1. B19 MoPt, at 300 K: r2SCAN median speed of heat-carrying phonons along the lowest-κ direction 1.7 km s⁻¹, median relaxation time τ of the heat carriers in the most thermally resistive direction 16 ps
2. RhSi2O(PO4)3 [P321], at 600 K: r2SCAN median speed of heat-carrying phonons 3.0 km s⁻¹
3. Nb2Se9 [P-1], at 300 K: r2SCAN+rVV10 median speed of heat-carrying phonons along the lowest-κ direction 0.94 km s⁻¹, median relaxation time τ of the heat carriers in the most thermally resistive direction 26 ps
4. In2GeS4 [Pnma], at 600 K: r2SCAN median speed of heat-carrying phonons along the lowest-κ direction 1.4 km s⁻¹, median relaxation time τ of the heat carriers in the most thermally resistive direction 14 ps
5. TlIn3S5 [C2/m], at 300 K: r2SCAN median speed of heat-carrying phonons along the lowest-κ direction 0.91 km s⁻¹, median relaxation time τ of the heat carriers in the most thermally resistive direction 11 ps
6. indium tantalate [C2/m], at 300 K: r2SCAN median speed of heat-carrying phonons along the lowest-κ direction 1.9 km s⁻¹, median relaxation time τ of the heat carriers in the most thermally resistive direction 14 ps
7. SrTb2O4 [Pnma], at 600 K: r2SCAN median speed of heat-carrying phonons along the lowest-κ direction 2.1 km s⁻¹, median relaxation time τ of the heat carriers in the most thermally resistive direction 7.2 ps
8. orthorhombic silicon diphosphide [Pbam], at 600 K: r2SCAN+rVV10 median velocity of phonons carrying heat along the best-conducting direction 3.3 km s⁻¹, τ_median of heat carriers along the axis of largest κ 13 ps
9. Cs4Pa3O10 [I4/mmm], at 600 K: r2SCAN median velocity of phonons carrying heat along the best-conducting direction 1.9 km s⁻¹, τ_median of heat carriers along the axis of largest κ 2.6 ps
10. RbCr3S3 [P63/m], at 300 K: r2SCAN median velocity of phonons carrying heat along the best-conducting direction 2.0 km s⁻¹, τ_median of heat carriers along the axis of largest κ 3.7 ps
11. Rb3V5O14 [P31m], at 300 K: r2SCAN median speed of heat-carrying phonons 2.1 km s⁻¹
12. BaFe2(PO4)2 [P1], at 600 K: r2SCAN+U median speed of heat-carrying phonons along the lowest-κ direction 1.8 km s⁻¹, median relaxation time τ of the heat carriers in the most thermally resistive direction 2.9 ps
13. RbNbOBr4 [C2], at 300 K: r2SCAN+rVV10 median velocity of phonons carrying heat along the best-conducting direction 2.0 km s⁻¹, τ_median of heat carriers along the axis of largest κ 2.2 ps
14. holmium oxysulfate [C2/c], at 300 K: r2SCAN median speed of heat-carrying phonons along the lowest-κ direction 1.6 km s⁻¹, median relaxation time τ of the heat carriers in the most thermally resistive direction 6.4 ps
15. RbDyO2 [R-3m], at 600 K: r2SCAN median speed of heat-carrying phonons along the lowest-κ direction 1.7 km s⁻¹, median relaxation time τ of the heat carriers in the most thermally resistive direction 5.2 ps
16. Ag2CdO4 [I41/amd], at 600 K: r2SCAN median velocity of phonons carrying heat along the best-conducting direction 3.4 km s⁻¹, τ_median of heat carriers along the axis of largest κ 2.5 ps
17. Cs2AgTaS4 [Fddd], at 300 K: r2SCAN+rVV10 median speed of heat-carrying phonons along the lowest-κ direction 0.88 km s⁻¹, median relaxation time τ of the heat carriers in the most thermally resistive direction 8.4 ps
18. Th2N2Te [I4/mmm], at 600 K: r2SCAN median speed of heat-carrying phonons along the lowest-κ direction 1.6 km s⁻¹, median relaxation time τ of the heat carriers in the most thermally resistive direction 8.9 ps
19. NbP2S6 [P1], at 600 K: r2SCAN+rVV10 median velocity of phonons carrying heat along the best-conducting direction 2.3 km s⁻¹, τ_median of heat carriers along the axis of largest κ 6.7 ps
20. BaNi(SeO3)2 [C2/c], at 300 K: r2SCAN+U median velocity of phonons carrying heat along the best-conducting direction 2.0 km s⁻¹, τ_median of heat carriers along the axis of largest κ 5.3 ps
21. 2H-LiNbS2 [P63/mmc], at 300 K: r2SCAN median velocity of phonons carrying heat along the best-conducting direction 2.9 km s⁻¹, τ_median of heat carriers along the axis of largest κ 12 ps
22. BaLaON [Pca21], at 300 K: r2SCAN median velocity of phonons carrying heat along the best-conducting direction 1.9 km s⁻¹, τ_median of heat carriers along the axis of largest κ 8.4 ps
23. cadmium iodide [P-3m1], at 300 K: r2SCAN+rVV10 median velocity of phonons carrying heat along the best-conducting direction 1.2 km s⁻¹, τ_median of heat carriers along the axis of largest κ 5.9 ps
24. NbBr4 [C2/m], at 600 K: r2SCAN+rVV10 median velocity of phonons carrying heat along the best-conducting direction 1.6 km s⁻¹, τ_median of heat carriers along the axis of largest κ 2.3 ps